compound	space group	system	method	remark	result
alpha-quartz SiO2	P3221	F on O's site next to a vacancy of Si	PBE0	F_O–v_Si(-3) may not be converged; the host may rearrange around v_Si(-2)	E<sub>b</sub> (energy cost of separating the pair) for F<sub>O</sub><sup>-</sup> + V<sub>Si</sub><sup>2-</sup> ⇌ (F<sub>O</sub>-V<sub>Si</sub>)<sup>3-</sup> 6.05 eV
monoclinic HfO<sub>2</sub>	P2<sub>1</sub>/c, no. 14	Li–Zr defect pair (Li<sub>i</sub>–Zr<sub>Hf</sub>)	HSE06	some electrons of Zr_Hf–Li_i(-1) may be the host's own; some electrons of Li_i(-1) may be the host's own	E<sub>b</sub> (energy cost of separating the pair) for E<sub>F</sub> at the CBM 0.22 eV